Simulation summary

r2SCAN meta-GGA predicts that V6RhSi (space group Pm-3) has a bare plasma frequency ω_pl of 3.03 eV, an rms band velocity at the Fermi level of 1.97 ×10⁵ m/s and a ρ_0 × λ of 11.9 ×10⁻¹⁶ Ω m².

r2SCAN+U gives SrZnNiF6 (space group P-31c) a √⟨u²⟩ per Cartesian component for Sr at 0 K of 0.042 Å, a √⟨u²⟩ per Cartesian component for Zn at 0 K of 0.044 Å, a √⟨u²⟩ per Cartesian component for Ni at 0 K of 0.043 Å and a √⟨u²⟩ per Cartesian component for F at 0 K of 0.067 Å.

r2SCAN+rVV10 predicts that AlZnBa (space group Cmcm, No. 63) has a R at λ = 450 nm of 49 %, a R at λ = 550 nm of 50 %, a R at λ = 633 nm of 55 % and a R at λ = 650 nm of 55 %.

DFT (PBEsol) predicts that HgRbCsTe (space group F-43m, No. 216) has an elastic modulus C44 of 10.66 GPa, a median optical excitation energy of 2.976 eV, a VRH Poisson's ratio of 0.282, a longitudinal wave speed c_L in a polycrystal of 2.087 km s⁻¹, a S-wave velocity of the polycrystalline material of 1.150 km s⁻¹ and a Debye temperature (elastic) of 111.1 K.

r2SCAN meta-GGA predicts that Tl2Pd4EuCa (space group P-6m2, No. 187) has a calculated energy gap of 0.00 eV.

r2SCAN with spin–orbit coupling predicts that MnPdZn2 (space group Fm-3m) has a magnetization due to electron spin of 0.81 T.

r2SCAN meta-GGA predicts that SrFe2P2 (space group I4/mmm) has a formation energy from the elements of -0.79 eV atom⁻¹.

r2SCAN meta-GGA gives CeYZn2As2O2 (space group P4mm) an occupation n_3d per Zn atom of 10, an occupation n_4s per As atom of 1.7 and an occupation n_4p per As atom of 4.4.

r2SCAN with spin-orbit coupling predicts that Y2Te3 (space group P-4m2, No. 115) has an E_inv (r2SCAN, negative for inverted bands) of 0.36 eV.

r2SCAN meta-GGA gives Hf3Ta3FeGa2 (space group P-62m) an abs(m_spin) on Fe (SOC) of 0.49 Bohr magnetons.

TASK gives Sr4GeSeI2 (space group P2/m, No. 10) an absorption edge at α = 10 μm⁻¹ of 2.249 eV, a reflectance (589 nm) of 19.37 %, a refractive index at 589 nm of 2.522, an imaginary refractive index (589 nm) of 0.327, a refractive index at 193 nm of 1.945 and an imaginary refractive index (193 nm) of 0.872.

r2SCAN+rVV10 predicts that BaInAlTe4 (space group P4/nbm) has a compression modulus of 24 GPa.

r2SCAN meta-GGA gives PdNi3 (space group I4/mmm, No. 139) an imaginary part of the interband dielectric function at 3 eV of 8.2 and an imaginary part of the interband dielectric function at 5 eV of 5.0.

r2SCAN+rVV10 predicts that K2TlSeS (space group P21/m) has a thallium electric field gradient (V_zz) of 38.6 ×10²¹ V/m², a quadrupole asymmetry parameter for thallium of 0.68, a selenium electric field gradient (V_zz) of 33.0 ×10²¹ V/m², a quadrupole asymmetry parameter for selenium of 0.28, a sulfur electric field gradient (V_zz) of 10.8 ×10²¹ V/m² and a quadrupole asymmetry parameter for sulfur of 0.02.

r2SCAN+rVV10 gives the (102) surface of Pd3SeS2 (space group P42/mmc) a surface energy per unit area of 0.93 J m-2.

r2SCAN+D3(BJ) gives ordered Ge0.5Si0.5C (space group P-6m2, No. 187) (uniaxially strained by +0.5% along [1-100]) a V/N of 15.0 Å³ per atom.